DFT results

cubic ordered Hg0.75Zn0.25S (space group P-43m, no. 215) / G0W0 with the Wannier-Mott model (from r2SCAN) (remark: with the binding by the Wannier-Mott model) / calculated G0W0+BSE optical gap 0.92 eV / lowest G₀W₀-BSE excitation energy at Q = 0 0.92 eV